Simulation summary

1. orthorhombic La2YRhPd2Sn3 (Amm2, no. 38): HSE06 computed bandgap energy 0.00 eV
2. (01-15) rhombohedral Ge2Te3 surface (R-3m, no. 166): r2SCAN+rVV10 electron work function 5.16 eV
3. Ce2O2Te (P-3m1): HISS maximum site-projected spin moment 0.939 μB
4. (11-20) C36 NbZn2 surface (P6_3/mmc, no. 194): r2SCAN electron work function 4.41 eV
5. tetragonal Th2N2Te (I4/mmm, no. 139): r2SCAN shear modulus 41 GPa, elastic modulus 106 GPa
6. (110) cubic ordered Mg0.125Zn0.875Se surface (F-43m, no. 216), Zn4Se4-terminated, with MgZn3Se4 beneath, from the bulk band edges: HSE06 conduction band minimum below the vacuum level 3.95 eV
7. Ta2Nb3Al (Cmmm): r2SCAN unscreened Drude plasma energy 4.50 eV, unscreened plasma energy (minimum over polarisation directions) 3.76 eV, energy of the lowest plasmon mode 20.73 eV, plasmonic quality factor −ε1/ε2 at 633 nm 0.26, fraction of incident sunlight absorbed by an opaque specimen 36 %, visible light transmission (VLT) through a 10 nm film 20 %
8. rhombohedral KNa2LaI6 (R3, no. 146), biaxially strained by +1.5% in the (0001) plane: r2SCAN lowest Γ-point phonon frequency excluding acoustic modes (imaginary reported as negative) 32.14 cm⁻¹, mean high-frequency relative permittivity 3.200, isotropically averaged refractive index n(λ → ∞) 1.789, optical birefringence (extraordinary minus ordinary) -0.001